Computed values

When Lu2MgHfO6 [R-3] is calculated with r2SCAN, the conventional cell volume (hexagonal axes) is 750.0 Å³ and the number of atoms in the cell is 60. When PbGeAs2 [I-42d] is calculated with PBEsol, the conventional cell volume (16 atoms) is 404.4 Å³.